DFT results

compound	symmetry	method	result
As1 Fe7	Im-3m, #229	r2SCAN meta-GGA	unit cell volume 193.6 Å³; number of formula units Z 2; volume per atom 12.10 Å³
Bi1 P1 Pb2 S6	C2/m, #12	PET-MAD-S 1.6 (machine-learned potential)	unit cell volume (20 atoms) 467.4 Å³
ScAlO3 perovskite	Pnma	revTPSS	unit cell volume 187.2 Å³; number of atoms in the cell 20
Ag2 Ba1 S4 Sn1	I222, #23	MS2	unit cell volume (Z = 2) 405.8 Å³
As1 Cl1 Sr2	R-3m, #166	HISS	unit cell volume (hexagonal axes) 375.8 Å³; number of formula units Z 3; volume per atom 31.32 Å³
alpha′-Ag3In	Pm-3m	r2SCAN meta-GGA	unit cell volume (Z = 1) 73.60 Å³
A15 Ta<sub>3</sub>Si	Pm-3n, #223	SevenNet-l3i5 (machine-learned potential)	unit cell volume (Z = 2) 133.4 Å³
Zr2Ti2Fe2As3	Amm2	r2SCAN meta-GGA	unit cell volume 275.9 Å³; number of formula units Z 2
Ir1 Mg1 Ru1 Sn1	F-43m, #216	GGA-PBEsol	unit cell volume 246.5 Å³; number of formula units Z 4
Al2 Ba3 O9 Sn1	P-3m1, #164	r2SCAN meta-GGA	unit cell volume (Z = 1) 190.4 Å³
YPS<sub>4</sub> (yttrium thiophosphate)	I4<sub>1</sub>/acd, #142	r2SCAN+rVV10	unit cell volume 2159 Å³; number of atoms in the cell 96
tetragonal lanthanum niobate	-	HSE06 hybrid DFT	unit cell volume (24 atoms) 338.5 Å³
Al2 Cu3	C2/m, #12	PET-OMat-S (machine-learned potential)	unit cell volume 130.1 Å³; number of atoms in the cell 10
P2 Pd1 Pt1 Y2	P-6m2, #187	GGA-PBEsol	unit cell volume (6 atoms) 110.5 Å³
Cd2 Hg2 Te5 Zn1	Imm2, #44	Stillinger-Weber (force field)	unit cell volume 653.2 Å³; number of formula units Z 2
ZnWO<sub>4</sub> (zinc tungstate)	P2/c, #13	r2SCAN meta-GGA	unit cell volume (Z = 2) 131.4 Å³